Computed values

Compound, Symmetry, Method, Photovoltaic efficiency limit of a 0.5 μm film from direct optical transitions [%]
LaAsOSe2, P4/nmm, r2SCAN+rVV10 shifted to the HSE06 gap, 15.2